Simulation summary

Formula & Symmetry & Method & Result \\
\hline
rhombohedral Bi2Se3 & R-3m & MACE-MPA-0+D3(BJ) (machine-learned potential) & unit-cell volume (hexagonal axes, Z = 3) 424.3 Å³; volume per atom 28.29 Å³ \\
LaMg2Sb2 & P-3m1 & r2SCAN+rVV10 & volume of the unit cell 143.8 Å³; number of formula units Z 1 \\
CaIn5O8 & F-43m & PBEsol & cell volume V (Z = 4) 798.4 Å³; volume per atom 14.26 Å³ \\
BeAl15Hf7O40As & P1 & r2SCAN0 & conventional cell volume (64 atoms) 695.0 Å³ \\
GeF4 & I-43m & r2SCAN+rVV10 & cell volume V (Z = 2) 141.6 Å³ \\
TiCoCuNi & F-43m & revTPSS & unit cell volume (16 atoms) 187.2 Å³ \\
Mn3Co2O8 & Pmn2_1 & r2SCAN+U & volume of the unit cell 263.4 Å³; number of atoms in the cell 26; volume per atom 10.13 Å³ \\
InZrSc2 & I4/mmm & r2SCAN & cell volume V 181.9 Å³; number of atoms in the cell 8 \\
full-Heusler AlTaFe2 & Fm-3m & r2SCAN & volume of the unit cell (16 atoms) 201.8 Å³; volume per atom 12.61 Å³ \\
half-Heusler BiPtLu & - & r2SCAN & volume of the conventional unit cell 290.3 Å³; number of formula units Z 4 \\
Ni8GeSi7 & Cm & PBEsol & conventional cell volume 383.1 Å³; number of formula units Z 2; volume per atom 11.97 Å³ \\
In2Au2Ag2Ba3 & Cm & r2SCAN & unit-cell volume 538.2 Å³; number of atoms in the cell 18 \\
Ni5Si3 & P6_3/mcm & r2SCAN & conventional cell volume (Z = 2) 177.8 Å³; volume per atom 11.11 Å³ \\
Mg2ZnCl6 & C2/m & PBE+D3(BJ) & conventional cell volume 392.8 Å³; number of formula units Z 2; volume per atom 21.82 Å³ \\
In5PAs4 & I4/mmm & MACE-MPA-0 (machine-learned potential) & volume of the unit cell 458.6 Å³; number of formula units Z 2 \\
Zn4SSe2Te & Cmmm & HSE06 & unit cell volume 310.9 Å³; number of formula units Z 2; volume per atom 19.43 Å³ \\